DFT results

AgCoZr₄ [P4/mmm] was studied in r²SCAN, where its r.m.s. velocity on the Fermi surface equals 3.93 10⁵ m/s, its intraband plasma frequency for a-axis polarisation equals 3.65 eV, its ωp,b equals 3.65 eV and its intraband plasma frequency for c-axis polarisation equals 1.90 eV.

AlFeCo₂ [Fm3̄m] was studied in r²SCAN, where its r.m.s. velocity on the Fermi surface equals 7.96 10⁵ m/s, its intraband plasma frequency for a-axis polarisation equals 5.71 eV, its ωp,b equals 5.71 eV and its intraband plasma frequency for c-axis polarisation equals 5.71 eV.

Within r²SCAN, Ni₃B [Pnma] is found to have a r.m.s. velocity on the Fermi surface of 2.62 10⁵ m/s, an intraband plasma frequency for a-axis polarisation of 2.83 eV, an ωp,b of 3.88 eV and an intraband plasma frequency for c-axis polarisation of 3.86 eV.

Within r²SCAN, ScOs5Al7 [I4mm] is found to have a r.m.s. velocity on the Fermi surface of 3.42 10⁵ m/s, an intraband plasma frequency for a-axis polarisation of 3.52 eV, an ωp,b of 3.52 eV and an intraband plasma frequency for c-axis polarisation of 2.11 eV.

Pd2NbAl [Fm-3m] was studied in r²SCAN, where its r.m.s. velocity on the Fermi surface equals 4.29 10⁵ m/s, its intraband plasma frequency for a-axis polarisation equals 4.11 eV, its ωp,b equals 4.11 eV and its intraband plasma frequency for c-axis polarisation equals 4.11 eV.

Within r²SCAN, Al₄Mn₃ [Immm] is found to have a r.m.s. velocity on the Fermi surface of 3.20 10⁵ m/s, an intraband plasma frequency for a-axis polarisation of 2.39 eV, an ωp,b of 3.89 eV and an intraband plasma frequency for c-axis polarisation of 3.00 eV.